First-principles data

## nickel disilicide (Fm-3m)
r²SCAN results
first moment of the normalized nickel partial phonon density of states: 225 cm⁻¹
first moment of the normalized silicon partial phonon density of states: 313 cm⁻¹

## Pd4Ag3Sn (I4/mmm)
r²SCAN results
Pd 4d electron count per atom (filled states): 9.5
occupied Pd 4d band center relative to the Fermi level: -2.67 eV
Ag 4d electron count per atom (filled states): 9.8
occupied Ag 4d band center relative to the Fermi level: -4.51 eV
Sn 5s electron count per atom (filled states): 1.4
occupied Sn 5s band center relative to the Fermi level: -8.13 eV

## Hf2GeN (P63/mmc), -1.2% biaxial strain in the (0001) plane
SevenNet-l3i5 (machine-learned potential) results
lowest ω_opt(Γ) (< 0 if imaginary): 48.33 cm⁻¹

## VNiPt (Pmmm)
r²SCAN results
magnetization: 0.067 T
spin polarization of the density of states at the Fermi level: -6 %

## La6Sn3O2 (I4/mmm)
r²SCAN results
mean interband ε″ (800–2500 nm): 17

## VO2 (P-1)
HSE06 results
maximum magnitude of the atomic-sphere moment μ(V): 1.45 μB

## La3Au2N (Cmcm)
r²SCAN results
N(EF) with SOC: 0.60 per eV per atom

## TaVMo (Imma)
r²SCAN results
avg. distance from Mo to its 6 NNs: 2.565 Å

## CaAgF3 (Pnma)
r²SCAN results
bulk modulus B0: 69 GPa

## Fm-3m Al(111) on I-4 Ti3Ge(101)
r2SCAN+rVV10 results
work of separation: 3.25 J/m2
shortest distance across the interface: 2.55 Å
work function of Al minus that of Ti3Ge: 0.170 eV

## Rb3CeAc2Te6 (C2/m)
r2SCAN+rVV10 results
average Bader charge of Rb: 0.78 e
average Bader charge of Ce: 1.74 e
average Bader charge of Ac: 1.92 e
average Bader charge of Te: -1.32 e

## Li2Nb4O11 (C2/m), conduction electrons
r2SCAN with spin–orbit coupling results
max. power factor/τ (T = 300 K): 8.9 ×10¹⁰ W/(m K² s)
max. power factor/τ (T = 600 K): 15 ×10¹⁰ W/(m K² s)
max. power factor/τ (T = 900 K): 19 ×10¹⁰ W/(m K² s)

## LiTlMgSe3 (Cm)
r2SCAN+rVV10 results
volume per atom: 26.6 Å³/atom

## LaPd2Bi (Pmmn)
r²SCAN results
average Bader charge of La: 1.55 e
average Bader charge of Pd: -0.64 e
average Bader charge of Bi: -0.28 e

## HgCdBr4 (R-3m)
r2SCAN+rVV10 results
rigidity modulus: 8 GPa
Young's modulus: 21 GPa

## K14LaTcSi4O20 (I-4)
r²SCAN results
calculated bandgap: 0.30 eV

## BaAg2SnSeS3 (P1)
r2SCAN and r2SCAN+rVV10 results
static εr: 12.0

## LiY4Ru3 (P4/mmm)
r²SCAN results
plasma frequency ωp: 3.97 eV
Fermi velocity vF (rms): 5.39 ×10⁵ m/s
interconnect figure of merit ρλ: 18.3 ×10⁻¹⁶ Ω m²
minimum plasma frequency: 3.66 eV
largest principal value of ωp: 4.53 eV
ρλ product along the best axis: 15.4 ×10⁻¹⁶ Ω m²

## CaScP (I4/mmm)
r²SCAN results
Ca 3d partial density of states at the Fermi level per eV per Ca atom: 0.46
Sc 3d partial density of states at the Fermi level per eV per Sc atom: 0.82
P 3p partial density of states at the Fermi level per eV per P atom: 0.044

## BaZnPtTe3 (Pmn2_1)
r²SCAN results
mass density: 7.20 g/cm³
energy above the lowest-energy combination of other phases: 139 meV atom⁻¹
cohesive energy (E_coh): 3.57 eV per atom

## BiGa2S4 (P4/nnc), at 300 K
r²SCAN results
wavenumber below which modes carry 50% of the heat in a polycrystal with 100 nm grains: 57 cm⁻¹
wavenumber below which modes carry 90% of the heat in a polycrystal with 100 nm grains: 127 cm⁻¹

## Hg3BeSe4 (I-42m), electrons
HSE06 with spin–orbit coupling results
Seebeck coefficient at 600 K and a carrier concentration of 1e+18 cm⁻³: -262 uV/K
Seebeck coefficient at 600 K and a carrier concentration of 1e+19 cm⁻³: -105 uV/K

## LiMoO2(AsO4) (P2_1)
r²SCAN results
Mo 4d electron count per atom (filled states): 3.4
DOS-weighted average of E − E_VBM over occupied Mo 4d states: -4.07 eV
As 4s electron count per atom (filled states): 0.5
DOS-weighted average of E − E_VBM over occupied As 4s states: -8.71 eV
As 4p electron count per atom (filled states): 1.1
DOS-weighted average of E − E_VBM over occupied As 4p states: -4.84 eV

## AuPd (I41/amd)
TM results
density of electronic states g(E) within roughly 0.2 eV on either side of the Fermi level: 0.739 states/eV per atom

## ZnSnAs2(100)/InGaP2(001) [zincblende (100)] heterojunction, fit 4
r2SCAN+rVV10 with HSE06 band edges results
remark: not checked against measurements
valence band offset ΔEv (positive if lower in InGaP2): 0.51 eV
conduction band offset ΔEc (positive if lower in InGaP2): -0.62 eV

## Sr3Ti2O6 (I4/mmm)
HSE12s+SOC results
density of electronic states g(E) within roughly 0.4 eV on either side of the Fermi level: 0.140 states/eV per atom

## Rb2Mg3GeP4 (C222)
r2SCAN+rVV10 shifted to the HSE06 gap results
a-axis refractive index at 589 nm: 2.97
refractive index for 589 nm light polarised parallel to the b-axis: 2.83
index of refraction along c at a wavelength of 589 nm: 2.98

## Mg30NiNbO32 (P4/mmm)
r2SCAN+U results
principal EFG component Vzz at the Ni site: 0.54 ×10²¹ V/m²
asymmetry parameter of the electric field gradient at Ni: 0.00
unsigned quadrupole coupling constant (QCC) of Ni: 2.11 MHz
maximum nickel nuclear quadrupole resonance (NQR) frequency: 1.06 MHz
principal EFG component Vzz at the Nb site: -0.118 ×10²¹ V/m²
asymmetry parameter of the electric field gradient at Nb: 0.00

## MnCr(PO4)2 (P21/m)
r2SCAN+U results
upper limit of the phonon spectrum: 1221 cm⁻¹
ωLO,max at Γ: 1215 cm⁻¹
DOS-weighted average phonon frequency ωav: 506 cm⁻¹
Debye temperature from the first moment of the phonon density of states: 971 K
widest phononic band gap: 185 cm⁻¹
zero-point vibrational energy: 94.2 meV atom⁻¹

## Mg2PdPt5 (Pbam)
r²SCAN results
N(EF) with SOC: 1.01 per eV per atom

## YZrSb (I4/mmm)
PBEsol results
bulk modulus B0: 88 GPa

## TlCeMgS3 (Pnma)
r2SCAN+rVV10 results
magnetic moment at the Ce site: 0.99 μB